Simulation summary

1. GaSnMoO6 (P42nm): r2SCAN+U rigidity modulus 111 GPa, Young's modulus 286 GPa, ν 0.29, theoretical density 6.35 g/cc, bulk modulus of elasticity 225 GPa, Ranganathan–Ostoja-Starzewski anisotropy index 1.0
2. Ba3CaSi8 (R32), (11-23) surface: r2SCAN meta-GGA surface energy 0.8 J/m^2
3. NiPd₁₄Pt (Amm2): r2SCAN+SOC orbital magnetic moment of nickel with spins along the a axis 0.063 μB, orbital magnetic moment of platinum with spins along the a axis 0.152 μB, μ_orb of Ni (spins ∥ c) 0.058 μB, μ_orb of Pt (spins ∥ c) 0.160 μB
4. BaNi₂Sc₈O₁₅ (Cmc2₁): r2SCAN+U, at 300 K with vibrations finite-temperature volume V at 300 K (r²SCAN+U, vibrations included) 12.18 Å³/atom
5. ordered Ti₃In₀.₅Ga₀.₅ (P-6m2): r2SCAN meta-GGA volume-specific absorption cross-section σ_abs/V of a small sphere in H₂O (400–700 nm) 15 μm²/μm³, volume-specific absorption cross-section σ_abs/V of a small sphere in H₂O (700–1350 nm) 5.3 μm²/μm³
6. Hf₃S₂Se₃Te (P3m1), under biaxial strain of -0.8% in the (0001) plane: r2SCAN+D3(BJ) calculated electronic band gap 0.0 eV
7. CuBS₂(110)/hexagonal CdSe(10-10) heterojunction: r2SCAN+rVV10 with HSE06 band edges valence-band offset (CuBS₂ minus CdSe) 0.556 eV, conduction-band offset (CuBS₂ minus CdSe) 1.83 eV
8. Sr₂Ca₂Bi₂O (I4/mmm): HSE06+SOC undoped electrical conductivity over relaxation time at 600 K 0.0020 ×10¹⁸ per Ω m s, undoped electrical conductivity over relaxation time at 900 K 0.042 ×10¹⁸ per Ω m s